BaSn(BO3)2 in R-3, holes
functional: HSE06 + spin-orbit coupling
remark: The holes are so heavy that they may hop rather than move in bands, which the calculation assumes
Seebeck coefficient at 300 K (doping 1e+18 per cm³): 801 μV/K
Seebeck coefficient at 300 K (doping 1e+19 per cm³): 602 μV/K
Seebeck coefficient at 300 K (doping 1e+20 per cm³): 404 μV/K
Seebeck coefficient at 300 K (doping 1e+21 per cm³): 207 μV/K